Calculated properties

Sr2LaAg3 (Cmmm, no. 65); DFT (r2SCAN); ε_2^inter(3 eV) 6.2; ε_2^inter(5 eV) 4.5